DFT (r2SCAN) run on AlIn3AsSb3 in Cm finished: volume of the unit cell = 509.8 Å³, number of atoms in the cell = 16
DFT (LDA) run on ScAlPAs in R3m finished: volume of the unit cell (hexagonal axes, 24 atoms) = 563.5 Å³
SevenNet-l3i5 (machine-learned potential) run on BiAc2Li4Rb2Sb3 in Cm finished: unit cell volume (24 atoms) = 804.6 Å³
DFT (r2SCAN) run on high-temperature lanthanum borate finished: unit cell volume = 128.6 Å³, number of atoms in the cell = 10